Rb3Ag2NiCl8 (P-3m1) | r2SCAN+U+rVV10 | rubidium 4p occupation number per atom: 6.0 | DOS-weighted average of E − E_F over occupied Rb 4p states: -9.29 eV | silver 4d occupation number per atom: 9.7 | DOS-weighted average of E − E_F over occupied Ag 4d states: -2.43 eV | nickel 3d occupation number per atom: 8.3 | DOS-weighted average of E − E_F over occupied Ni 3d states: -3.69 eV
tetragonal RuLaSiN (#129) | r²SCAN | lanthanum 5d occupation number per atom: 1.6 | DOS-weighted average of E − E_F over occupied La 5d states: -3.23 eV | lanthanum 4f occupation number per atom: 0.2 | DOS-weighted average of E − E_F over occupied La 4f states: -2.51 eV | ruthenium 4d occupation number per atom: 7.5 | DOS-weighted average of E − E_F over occupied Ru 4d states: -2.41 eV
hexagonal Zn6La2Si3 (#189) | r²SCAN | silicon 3p occupation number per atom: 3.6 | DOS-weighted average of E − E_F over occupied Si 3p states: -3.33 eV
monoclinic NbGa5La3O14 (#5) | r²SCAN | lanthanum 5d occupation number per atom: 1.1 | barycentre of the filled part of the La 5d band referenced to the valence band edge E_v: -5.59 eV | lanthanum 4f occupation number per atom: 0.2 | barycentre of the filled part of the La 4f band referenced to the valence band edge E_v: -4.76 eV | gallium 4s occupation number per atom: 0.5 | barycentre of the filled part of the Ga 4s band referenced to the valence band edge E_v: -8.42 eV